SG4 predicts that TiAl3 (Pmmm) has a volume of the conventional unit cell (4 atoms) of 63.85 Å³.
r2SCAN meta-GGA predicts that V2Mo2Fe2Si5 (Ibam) has a cell volume V (Z = 4) of 557.0 Å³ and a volume per atom of 12.66 Å³.
DFT (PBE) gives hexagonal Ti12BCSi4 (P-62m) a conventional cell volume of 260.2 Å³, a number of formula units Z of 1 and a volume per atom of 14.46 Å³.
r2SCAN meta-GGA predicts that tetragonal Zn2CuPd6 (P42/mnm) has a cell volume V (18 atoms) of 254.5 Å³.